Computed values

| compound | symmetry | system | functional | remark | result |
|---|---|---|---|---|---|
| AuAsO4 | C2/c | - | DFT-HSE06 | - | computed band gap 3.72 eV |
| melt-quenched amorphous SiN0.887 (mass density 2.828 g cm⁻³) | - | - | r²SCAN with HSE06's shift | a learned potential made the glass; this method failed a lab check: refractive index | refractive index at 633 nm 2.664 |
| Ti3CN2 | Immm | - | DFT-r2SCAN | metallic, and in good metals electrons carry most of the heat | electronic thermal conductivity by Wiedemann Franz at 300 K 47 W/(m K); bulk over shear modulus 1.38; longitudinal sound speed 10.4 km/s; transverse sound speed 6.29 km/s; mean sound speed 6.95 km/s; Debye temperature 970 K; minimum lattice thermal conductivity 2.8 W/(m K) |
| Au2O3 | Fdd2 | - | r²SCAN + SOC | The undoped crystal's own electrons and holes change the coefficient by 10 μV/K or more up to 10¹⁸ per cm³ at 900 K, and the second set's often at heavier doping and lower temperature too. Those values hang on the gap, and on giving electrons and holes the same relaxation time. r2SCAN usually makes a gap too narrow. HSE06 gives these bands a gap of 2.47 eV | undoped Seebeck coefficient (900 K) -471 μV/K |
| ordered In0.125Al0.875N | Cm | - | DFT-r2SCAN | - | gap slope with pressure 34.5 meV/GPa; computed gap slope with log volume -6.87 eV; hydrostatic bulk modulus 199 GPa |
| hexagonal PuH3 | P63/mmc | (10-10) face, terminated by a half layer of H, with PuH2 beneath | DFT-r2SCAN | - | surface energy 0.90 J/m2 |
| Rb2AgNbS4 | Fddd | n-type carriers | HSE06 + SOC | - | Seebeck coefficient at 900 K (doping 1e+18 per cm³) -789 μV/K; Seebeck coefficient at 900 K (doping 1e+19 per cm³) -590 μV/K; Seebeck coefficient at 900 K (doping 1e+20 per cm³) -392 μV/K; Seebeck coefficient at 900 K (doping 1e+21 per cm³) -192 μV/K |
| CaCoNpO6 | P-31c | - | r²SCAN+U | - | nearest neighbours (Co–O) 1.91 Å; nearest neighbours (Np–O) 2.01 Å; nearest neighbours (Ca–O) 2.36 Å |
| VTe3 | Cmcm | - | r²SCAN+DMFT at 600 K with a fixed double counting, paramagnetic | - | paramagnet's gap by DMFT 0.0 eV; mass enhancement by DMFT 1.23; electronic heat capacity coefficient γ by DMFT, per formula unit 6.2 mJ/(mol K²); instantaneous local moment by DMFT 1.899 μB |
| ZrSe2/MoS2 van der Waals heterostructure | - | - | r²SCAN+rVV10 with HSE06 band edges | - | electron barrier from the lower sheet into the upper -0.734 eV |
| AgCuPS4 | I-4 | +1.5% biaxial strain in the (001) plane, other dimensions held | DFT-r2SCAN | - | mean distance to the nearest neighbour 2.155 Å; shortest distance from P to its first shell of neighbours 2.050 Å; longest distance from P to its first shell of neighbours 2.050 Å |
| Zn2Cd2S3Se | Pmm2 | - | DFT-PBEsol | without LO-TO splitting | highest zone-center phonon 302 cm-1 |